First-principles data

formula & symmetry & system & theory & n-type PF_max (600 K, τ = 10 fs) [μW/(cm K²)] & p-type power factor maximised over carrier concentration at 600 K for a 10 fs scattering time [μW/(cm K²)] \\
\hline
rhombohedral As2Te2Se & R-3m, rhombohedral & temperature: 600, doping: 20 & a relaxation time of 10 fs in r2SCAN & 141.2 & 74.3 \\